First-principles data

compound & theory & remark & S$_{vib}$(300 K) [k_B per atom] & zero-point energy [meV atom⁻¹] \\
\hline
glassy (SnO$_{2}$)$_{0.864}$(In$_{2}$O$_{3}$)$_{0.136}$ & r2SCAN+rVV10 & a learned potential made the glass & 2.43 & 67.2 \\
amorphous B70N30 at 3.190 g/cm³ & r2SCAN+rVV10 & a learned potential made the glass; the glass is under strong stress & 0.606 & 147 \\
a-Fe$_{77}$B$_{14}$P$_{9}$ & r2SCAN meta-GGA & a learned potential made the glass & 3.13 & 46.6 \\
glassy 37.3In$_{2}$O$_{3}$·41.8SnO$_{2}$·11.9Al$_{2}$O$_{3}$·9ZnO & r2SCAN+rVV10 & a learned potential made the glass & 2.45 & 67.2 \\
glassy 36.1Al$_{2}$O$_{3}$·29.9BaO·17.7HfO$_{2}$·16.3SrO & r2SCAN+rVV10 & a learned potential made the glass & 2.43 & 73.0 \\
glassy Hf$_{0.5}$Ba$_{0.24}$Si$_{0.18}$La$_{0.08}$O$_{0.824}$N$_{0.597}$ & r2SCAN+rVV10 & a learned potential made the glass & 2.69 & 68.0 \\
amorphous Hf51Al49 oxynitride with 14% N & r2SCAN+rVV10 & a learned potential made the glass & 2.03 & 78.3 \\
glassy Si$_{42.1}$N$_{50.2}$H$_{7.7}$ (at.%, ρ = 2.9 g/cm³) & r2SCAN+rVV10 & a learned potential made the glass & 1.185 & 119 \\
amorphous Fe68P23Co9 & r2SCAN meta-GGA & a learned potential made the glass & 3.34 & 41.1 \\
glassy 69.1SnO$_{2}$·18.6GeO$_{2}$·9.3ZnO·3.1Al$_{2}$O$_{3}$ & r2SCAN+rVV10 & a learned potential made the glass & 2.29 & 71.4 \\
glassy (In$_{2}$O$_{3}$)$_{0.4}$(Ga$_{2}$O$_{3}$)$_{0.267}$(SnO$_{2}$)$_{0.333}$ & r2SCAN+rVV10 & a learned potential made the glass & 2.51 & 65.4 \\
glassy Si$_{0.59}$Mg$_{0.27}$B$_{0.14}$O$_{0.601}$N$_{0.706}$ & r2SCAN+rVV10 & a learned potential made the glass & 1.48 & 105 \\
glassy Si$_{18}$B$_{49}$C$_{6}$N$_{27}$ (at.%, ρ = 2.467 g/cm³) & r2SCAN+rVV10 & a learned potential made the glass & 1.093 & 119 \\
glassy Ge$_{30}$Te$_{28}$Se$_{42}$ & r2SCAN+rVV10 & a learned potential made the glass & 5.17 & 25.1 \\
glassy Sn$_{8}$Se$_{92}$ & r2SCAN+rVV10 & a learned potential made the glass & 5.38 & 23.9 \\
glassy 30.1Ta$_{2}$O$_{5}$·60.1ZrO$_{2}$·9.8Y$_{2}$O$_{3}$ & r2SCAN+rVV10 & a learned potential made the glass & 2.38 & 69.2 \\